PBEsol run on BaMgGa4 [P6/mmm] finished: DOS within ~0.2 eV of E_F = 0.486 states/eV per atom